Computed values

## BiSnTaO6 in P-31c
r²SCAN results
average QTAIM atomic volume of Bi: 18.1 Å3
average QTAIM atomic volume of Sn: 9.9 Å3
average QTAIM atomic volume of Ta: 9.0 Å3
average QTAIM atomic volume of O: 14.3 Å3

## Ba2Sn2Ge in C2/m, No. 12
r²SCAN results
Ba 5d contribution to N(E_F) in states per eV per Ba atom: 0.45
Sn 5s contribution to N(E_F) in states per eV per Sn atom: 0.031
Sn 5p contribution to N(E_F) in states per eV per Sn atom: 0.36
Ge 4s contribution to N(E_F) in states per eV per Ge atom: 0.12
Ge 4p contribution to N(E_F) in states per eV per Ge atom: 0.13